Calculated properties

| crystal | symmetry | system | functional | remark | result | measured |
|---|---|---|---|---|---|---|
| La2O7ScTa | Imma, orthorhombic | - | r2SCAN meta-GGA | - | energy above hull 0.0 meV/atom; cohesive energy 7.28 eV/atom; density 6.73 g/cm³; formation energy with spin-orbit coupling -3.665 eV/atom | - |
| skutterudite CoFe3LaSb12 | R-3, rhombohedral | temperature: 300 | r2SCAN meta-GGA | - | lattice thermal conductivity in its best direction at 300 K by the Boltzmann equation in r2SCAN 3.88 W/(m K); mean lattice thermal conductivity with one isotope of each element at 300 K by the Boltzmann equation in r2SCAN 3.78 W/(m K); share of the heat-carrying phonons' scattering that is by four-phonon collisions at 300 K by the Boltzmann equation in r2SCAN 9.0 %; free path beyond which half of the heat is carried at 300 K by the Boltzmann equation in r2SCAN 42.7 nm; lattice thermal conductivity along a at 300 K by the Boltzmann equation in r2SCAN 3.70 W/(m K); lattice thermal conductivity along b at 300 K by the Boltzmann equation in r2SCAN 3.70 W/(m K) | CoFe3LaSb12 (Im-3): thermal conductivity = 1.6 W/(m K) (300 K) |
| cuprous dichromate | C2/c, monoclinic | - | r2SCAN+U | has imaginary modes | most imaginary phonon frequency -46 cm-1 | - |
| alpha-gallium mononitride | - | Si_Ga–Ca_Ga pair | HSE06 hybrid DFT | - | binding energy (positive if they attract) (Fermi level at the valence band's top) 0.35 eV; binding energy (positive if they attract) (Fermi level at mid-gap) 0.66 eV; binding energy (positive if they attract) (Fermi level at the conduction band's bottom) 0.66 eV; binding energy (positive if they attract) (between neutral defects) 3.37 eV | - |
| Al3Ti4 | Cmmm, orthorhombic | Zn_Al center, 1 of 12 replaced | r2SCAN+rVV10 | - | substitution energy 0.29 eV | - |
| CuLi2O12P4 | P-1, triclinic | - | r2SCAN+U | - | calculated band gap 2.63 eV | - |
| Ba9Bi3N2 | P-3m1 | - | r2SCAN+rVV10 | - | net spin moment (with spin-orbit coupling) 0.90 μB per formula unit | - |
| NaCu2RuCl8 | P-1 | - | r2SCAN+U+rVV10 | - | energy above hull 43 meV/atom; density 3.34 g/cm³ | - |
| SSnY | P4/nmm, tetragonal | - | r2SCAN meta-GGA | - | wavelength (dip in reflectance) 490 nm; reflectance (dip in reflectance) 30 % | - |
| MnVAsO6 | P-31c | - | r2SCAN+U | - | Curie temperature 6.1 K; mean field temperature 7.9 K; Curie Weiss temperature 7.9 K; magnon bandwidth 1.6 meV; spin wave stiffness 4.0 meV Å²; exchange stiffness 0.08 pJ/m | - |
| Ge7S3Se2Te2 | Cm, monoclinic | Se_Ge[0] center (site 5 of 7), 42-atom supercell, referenced to the pure elements | DFT (PBEsol) | doubtful | defect formation energy 0.86 eV | - |
| MgZn7Se8 | F-43m | - | r2SCANh | - | static permittivity 8.8 | - |
| Mg2SnSiO6 | R3 | - | mBJ | - | calculated band gap 5.47 eV | - |
| BPSi2 | I-42d, tetragonal | (101) surface | r2SCAN+rVV10 | may be polar | surface energy 1.91 J/m2 | - |
| EuGa2Si2O8 | P-3 | - | r2SCAN meta-GGA | - | rms displacement at 298 K (O, c) 0.099 Å; rms displacement at 298 K (O, perpendicular to c) 0.107 Å | - |
| Fe5Co2Ni5 | C2/m | - | PBEsol+DMFT | - | largest lasting moment of a d shell in the paramagnet 2.051 μB; largest instantaneous moment of a d shell 2.487 μB | - |